Calculated properties

Q: What does r²SCAN give for Y<sub>6</sub>PN<sub>2</sub>S<sub>2</sub> (C2/m)?
A: The cell volume (Z = 2) is 442.9 Å³.

Q: What does GGA-PBE give for LiTe<sub>2</sub> (Pa-3)?
A: The unit cell volume (Z = 4) is 334.8 Å³ and the volume per atom is 27.90 Å³.

Q: What does r²SCAN give for AuBr (I4<sub>1</sub>/amd)?
A: The unit cell volume is 470.4 Å³, the number of formula units Z is 8 and the volume per atom is 29.40 Å³.

Q: What does Stillinger-Weber (force field) give for Zn<sub>6</sub>HgSe<sub>3</sub>Te<sub>4</sub> (R3m)?
A: The unit cell volume (hexagonal axes) is 1114 Å³ and the number of atoms in the cell is 42.